DFT results

[HSE06] Ta-Li compound Ta₂Li in P2₁/m, No. 11, at p = 5 GPa: lowest Γ-point phonon frequency excluding acoustic modes (imaginary reported as negative) = 27.34 cm⁻¹
[HSE06] Sc₃Te₂Se in P-3m1, No. 164: lowest Γ-point phonon frequency excluding acoustic modes (imaginary reported as negative) = 94.72 cm⁻¹
[PBEsol] ScInSe₂ (scandium indium selenide) in Amm2, No. 38: lowest Γ-point phonon frequency excluding acoustic modes (imaginary reported as negative) = 62.55 cm⁻¹
[r2SCAN] FeCo₃Ge (iron cobalt germanide) in Cmcm, No. 63: lowest Γ-point phonon frequency excluding acoustic modes (imaginary reported as negative) = 69.41 cm⁻¹